First-principles data

Compound	Space group	System	Method	Result
Bi1 In2 Se1	R$\bar{3}$m, no. 166	on the lattice of In2BiTe	r2SCAN	density of states within about 0.2 eV of the Fermi level 0.424 states/eV per atom; mean Fermi velocity 8.104 10⁵ m/s
HfNi2Ga	Fm-3m	-	PBEsol	density of states within about 0.2 eV of the Fermi level 0.695 states/eV per atom; mean Fermi velocity 3.600 10⁵ m/s
Ni5 P1 Si1	P4/mmm, no. 123	-	HSE12	density of states within about 0.2 eV of the Fermi level 0.308 states/eV per atom
Ge1 Pd1	P2$_1$3, no. 198	at 15 GPa	HSE06	density of states within about 0.2 eV of the Fermi level 0.231 states/eV per atom
Ga1 In1 P1 Sb1	P3m1, no. 156	-	r²SCAN+SOC	density of states within about 0.2 eV of the Fermi level 0.093 states/eV per atom
Al4 Rh3 Ru1	P4/mmm, no. 123	-	vdW-DF-cx	density of states within about 0.2 eV of the Fermi level 0.231 states/eV per atom
Co1 Gd1 Pb1 Si2	Aem2, no. 39	-	HSE06	density of states within about 0.2 eV of the Fermi level 0.296 states/eV per atom; spin polarisation near the Fermi level 0.39 %; largest spin moment on one atom 7.091 μB
Ir3Co4	R3m	+2% uniaxial strain along [1-100], other dimensions held	r2SCAN	density of states within about 0.2 eV of the Fermi level 0.961 states/eV per atom; spin polarisation near the Fermi level -41.58 %; largest spin moment on one atom 2.046 μB
Ti2W3	R-3m	+3% biaxial strain in the (0001) plane	r2SCAN	density of states within about 0.2 eV of the Fermi level 1.098 states/eV per atom; energy relative to the unstrained cell 25.71 meV/atom; mean in-plane stress, positive in tension 8.253 GPa
Hf1 Sb1 V1	I4/mmm, no. 139	-	vdW-DF-cx	density of states within about 0.2 eV of the Fermi level 0.569 states/eV per atom
CuTaSn	P63/mmc	-	PBEsol	density of states within about 0.2 eV of the Fermi level 0.807 states/eV per atom; shear modulus (Hill average) 27.23 GPa; Young's modulus (Hill average) 77.37 GPa; Drude plasma energy (mean over directions) 3.887 eV; Drude plasma energy (in the basal plane) 3.450 eV; Drude plasma energy (along c) 4.639 eV
Ba3 La1 Zn4	P4/mmm, no. 123	-	HSE06	density of states within about 0.2 eV of the Fermi level 0.541 states/eV per atom
F6 Pb1 Ru1	R$\bar{3}$, no. 148	on the lattice of PbMnF6	BEEF-vdW	density of states within about 0.2 eV of the Fermi level 0.684 states/eV per atom; spin polarisation near the Fermi level -100 %; largest spin moment on one atom 1.530 μB
Mg2 Nb1 Zn3	P4/mmm, no. 123	-	PBEsol	density of states within about 0.2 eV of the Fermi level 0.409 states/eV per atom; Drude plasma energy (mean over directions) 5.352 eV; Drude plasma energy (in the basal plane) 5.724 eV; Drude plasma energy (along c) 4.516 eV; resistivity times mean free path, ρλ (mean over directions) 11.79 10⁻¹⁶ Ω m²; resistivity times mean free path, ρλ (in the basal plane) 10.57 10⁻¹⁶ Ω m²
Ca1 Cr1 O2	P4/mmm, no. 123	on the lattice of CaCuO2	SCAN	density of states within about 0.2 eV of the Fermi level 0.359 states/eV per atom; mean Fermi velocity 3.006 10⁵ m/s; spin polarisation near the Fermi level 61.07 %; largest spin moment on one atom 2.867 μB
Cu4 Ni2 Y1	I4/mmm, no. 139	-	PBEsol	density of states within about 0.2 eV of the Fermi level 0.511 states/eV per atom; shear modulus (Hill average) 53.78 GPa; Young's modulus (Hill average) 143.8 GPa; elastic constant C11 202.7 GPa; elastic constant C12 147.3 GPa; elastic constant C13 88.26 GPa